r2SCAN predicts that monoclinic intermetallic YAgAu3 in P21/m, #11 has a unscreened plasma energy of free electrons of 4.65 eV, a least unscreened plasma energy over polarisations of 4.28 eV, a lowest plasmon of 10.68 eV, a plasmonic quality −ε1/ε2 at 633 nm of 0.45, a sunlight absorbed by an opaque piece of 37 % and a daylight through a 10 nm film of 32 %.

r2SCAN+rVV10 predicts that tetragonal Ni5SbTe2 in I4/mmm, #139 has a unscreened plasma energy of free electrons of 3.81 eV, a least unscreened plasma energy over polarisations of 1.58 eV, a lowest plasmon of 17.07 eV, a plasmonic quality −ε1/ε2 at 633 nm of 0.51, a sunlight absorbed by an opaque piece of 42 % and a daylight through a 10 nm film of 36 %.